Computed values

According to r²SCAN+U, CrO₁₂Pu₃Tl₂ [C2/m] has a NN Pu–O separation of 1.86 angstrom, a NN Cr–O separation of 1.95 angstrom and a NN Tl–O separation of 2.91 angstrom. At the hybrid DFT (HSE06) level, F-43m CdSe(110) on I-42d AgAlTe2(110), fit 3 (remark: this method missed its lab check) shows a band offset VBM(film) − VBM(substrate) of -0.80 eV and a band offset CBM(film) − CBM(substrate) of -1.37 eV. At the DFT (r2SCAN) level, Ga₂P₄Sr₃ [C2/c] shows a stiffness coefficient c46 of 2.7 GPa. At the r²SCAN+rVV10 level, In(101) deposited on W5Si3-type Mo₅Si₃(101) shows an ideal work of separation of 2.36 J m⁻², a work of adhesion Wad (at most 2γ_metal) of 1.03 J m⁻², a θc of 0 deg and an interlayer distance at the interface of 1.86 angstrom. According to DFT (r2SCAN), Cs3RbZn2Sn2 [Pm] has a mean Cs Bader volume of 44.2 Å³, a mean Rb Bader volume of 34.5 Å³, a mean Zn Bader volume of 32.2 Å³ and a mean Sn Bader volume of 56.2 Å³. According to r²SCAN+rVV10 shifted to the HSE06 gap, Cl₃Cs₂O₃Re [Pnma] has a long-wavelength index of refraction of 1.86, an electronic dielectric constant of 3.46, a real part of the complex refractive index at 589 nm of 1.91, an optical birefringence (λ → ∞) of 0.131, a birefringence Δn at 589 nm of 0.158 and an Abbe no. of 21. At the SOGGA level, InS₂Y [R3̄m] (remark: without LO-TO splitting) shows a highest Γ-point phonon frequency of 261 cm-1. At the DFT (r2SCAN) level, NOZr₆ [R32] shows an absorption cross section per particle volume (C_abs/V) for a small sphere immersed in water, 400 to 700 nm of 15 μm²/μm³ and an absorption cross section per particle volume (C_abs/V) for a small sphere immersed in water, 700 to 1350 nm of 4.8 μm²/μm³. At the DFT (r2SCAN) level, zirconium-palladium-nitrogen glass (66 at.% Zr, 21 at.% Pd and 13 at.% N) (remark: a learned potential made the glass; this method failed its lab check) shows a total thermal conductivity κ at 300 K of 4.33 W/m·K, a κe at 300 K of 3.83 W/m·K and a phonon thermal conductivity at 300 K of 0.50 W/m·K. At the DFT (r2SCAN) level, stannous metaphosphate (SnP₂O₆) [C222₁] shows a NN P–O separation of 1.48 angstrom and a NN Sn–O separation of 2.15 angstrom. At the r²SCAN+rVV10 level, magnesium telluride (MgTe) [F4̄3m] shows a κL along a at 300 K (BTE, r2SCAN) of 15.26 W/m·K, a phonon thermal conductivity along b at 300 K from r²SCAN Boltzmann transport calculations of 15.26 W/m·K, a phonon thermal conductivity along the c axis at 300 K from r2SCAN Boltzmann transport calculations of 15.26 W/m·K, a phonon mean free path at which the normalized cumulative κL reaches 0.5 (BTE with r2SCAN, T = 300 K) of 123.3 nm, an isotopically pure average lattice thermal conductivity at 300 K (r2SCAN, BTE) of 16.02 W/m·K and a proportion of heat-carrying phonon scattering due to four-phonon interactions in an r2SCAN BTE calculation at 300 K of 18.4 %. At the r²SCAN+rVV10 level, antimony orthophosphate (SbPO₄) [P2₁/m] shows a stiffness coefficient c44 of 21.4 GPa, a stiffness coefficient c55 of 29.8 GPa, a stiffness coefficient c66 of 8.2 GPa, a stiffness coefficient c15 of 5.8 GPa, a stiffness coefficient c25 of 7.2 GPa and a stiffness coefficient c35 of -0.8 GPa.